formula  symmetry  method  result
SrLaAlO4  No. 107  TPSS  unit cell volume 178.7 Å³; number of formula units Z 2; volume per atom 12.76 Å³
Pt5AlSi  No. 123  PET-OMat-S (machine-learned potential)  unit cell volume 107.8 Å³; number of formula units Z 1
TiIrAl2  No. 65  PET-OMat-S (machine-learned potential)  unit cell volume 121.0 Å³; number of atoms in the cell 8
GdTl3  No. 221  r2SCAN meta-GGA  unit cell volume (Z = 1) 107.2 Å³; volume per atom 26.79 Å³